crystal  symmetry  theory  result
indium(III) nitride  -  r²SCAN  cell volume 62.37 Å³; number of atoms in the cell 4
hexagonal Zr3PtPdNiAl3  P-62m, No. 189  r²SCAN  unit cell volume 307.6 Å³; number of atoms in the cell 18; volume per atom 17.09 Å³